Simulation summary

| Crystal | Symmetry | Method | Result |
|---|---|---|---|
| CuMgInTe$_{3}$ | Cm | r2SCAN+rVV10 | average Cu vibrational frequency ω$_{av}$ 118 cm⁻¹; average Mg vibrational frequency ω$_{av}$ 230 cm⁻¹; average In vibrational frequency ω$_{av}$ 115 cm⁻¹; average Te vibrational frequency ω$_{av}$ 107 cm⁻¹ |
| FeTh$_{2}$S$_{5}$ | C2/c | r²SCAN | average Fe vibrational frequency ω$_{av}$ 130 cm⁻¹; average Th vibrational frequency ω$_{av}$ 93 cm⁻¹; average S vibrational frequency ω$_{av}$ 231 cm⁻¹ |
| SrMnO$_{3}$ (strontium manganese trioxide) | Pm$\bar{3}$m | r2SCAN+U | average Sr vibrational frequency ω$_{av}$ 149 cm⁻¹; average Mn vibrational frequency ω$_{av}$ 311 cm⁻¹; average O vibrational frequency ω$_{av}$ 392 cm⁻¹ |
| Sr$_{2}$P$_{2}$TeO$_{9}$ | P$\bar{1}$ | r²SCAN | average Sr vibrational frequency ω$_{av}$ 123 cm⁻¹; average P vibrational frequency ω$_{av}$ 637 cm⁻¹; average Te vibrational frequency ω$_{av}$ 185 cm⁻¹; average O vibrational frequency ω$_{av}$ 483 cm⁻¹ |